crystal	space group	theory	remark	result
ReHo2O5	I4/m, no. 87	r²SCAN shifted to the HSE06 gap	-	refractive index at long wavelengths 2.35; electronic permittivity 5.54; refractive index at 589 nm 2.55; birefringence at long wavelengths 0.214; birefringence at 589 nm 0.223; onset of direct absorption at 1 per μm 2.04 eV
ZrRb2Cl8	C2/m, no. 12	r²SCAN+rVV10	-	calculated band gap 3.06 eV
ordered K1.5Na0.5NO3	P-3m1, no. 164	r2SCAN meta-GGA	-	energy above hull 44 meV/atom; cohesive energy 3.59 eV/atom; density 2.41 g/cm³
Ru2La	P63/mmc, no. 194	r2SCAN meta-GGA	-	mean Bader basin volume (La) 19.3 Å³; mean Bader basin volume (Ru) 18.6 Å³
C2H5N4O3PZn	C2/c	r²SCAN+rVV10	-	field gradient Vzz (Zn) 1.76 ×10²¹ V/m²; field gradient's asymmetry (Zn) 0.71; quadrupole coupling size (Zn) 5.20 MHz; highest NQR line (Zn) 1.44 MHz; field gradient Vzz (P) -1.62 ×10²¹ V/m²; field gradient's asymmetry (P) 0.89
Ga4Co6MoMn	I4/mmm, no. 139	SevenNet-0 (machine-learned potential)	-	formation energy -0.24 eV per atom
AlScPAs	R3m, no. 160	r²SCAN+D3(BJ)-ATM	without LO-TO splitting	highest zone-center phonon 428 cm⁻¹
BiOS(311) surface	Cmce, no. 64	r²SCAN+rVV10	perhaps lowered by a distortion	surface energy 0.58 J/m²
AlCuCOCl4	P-1, no. 2	r²SCAN+rVV10	-	elastic constant (C45) 0.2 GPa; elastic constant (C46) 0.7 GPa; elastic constant (C56) -2.0 GPa
In2Ir3CoZr2	C222, no. 21	r2SCAN meta-GGA	-	lattice constant a 6.102 Å; lattice constant b 7.166 Å; lattice constant c 6.105 Å; density 13.03 g/cm³; mean distance to the nearest neighbour 2.794 Å; shortest distance from Ir to its first shell of neighbours 2.784 Å
Co3TlO6	C2/m, no. 12	r²SCAN+U	-	nearest neighbours (Co–O) 1.88 Å; nearest neighbours (Tl–O) 2.30 Å
Au3Pa	Fm-3m, no. 225	r2SCAN meta-GGA	-	largest atomic moment 0.53 μB; magnetisation 0.109 T; size of the spin polarisation at Fermi level 29 %; lead of parallel spins over the best other order 7 meV per magnetic atom